DFT results

[r2SCAN meta-GGA] monoclinic Li6O7Sn2 (C2/c, #15): net spin moment = 0.00 μ_B/atom
[r2SCAN meta-GGA] orthorhombic BaCaMgP2 (Cmc21, #36): net spin moment = 0.00 μ_B/atom
[r2SCAN meta-GGA] monoclinic Al3LaO6 (C2/m, #12): net spin moment = 0.00 μ_B/atom
[r2SCAN meta-GGA] tetragonal Ru4U2Y3 (I4/mmm, #139): net spin moment = 0.24 μ_B/atom
[HSE06 hybrid DFT] tetragonal LaNi2O4 (I41/a, #88): net spin moment = 0.14 μ_B/atom
[r2SCAN meta-GGA] triclinic MgN3Ta4 (P-1, #2): net spin moment = 0.00 μ_B/atom
[r2SCAN+U] hexagonal Na5O12Pu3 (P-62m, #189): net spin moment = 0.25 μ_B/atom
[r2SCAN meta-GGA] double perovskite NiO6ReSr2: net spin moment = 0.30 μ_B/atom